Calculated properties

## tetragonal Mg2Ru5SiP2 (P4/mbm)
DFT (r2SCAN) results
V/N: 13.9 Å³/atom

## orthorhombic Na2AgAlP2 (Ibam)
DFT (r2SCAN) results
V/N: 19.6 Å³/atom

## LiCo2Si (Fm-3m)
DFT-PBEsol results
V/N: 9.8 Å³/atom

## cubic Sr2BiAlO6 (Fm-3m)
DFT (r2SCAN) results
V/N: 12.5 Å³/atom

## tetragonal La2MgGa7 (P-4m2)
DFT (r2SCAN) results
V/N: 20.8 Å³/atom

## monoclinic KV5Se8 (Cm)
DFT (r2SCAN) results
V/N: 21.4 Å³/atom

## inverse spinel magnesium orthostannate (Imma)
DFT (r2SCAN) results
V/N: 11.5 Å³/atom

## trigonal Al6NP4As (P3m1)
GFN1-xTB (tight binding) results
V/N: 20.0 Å³/atom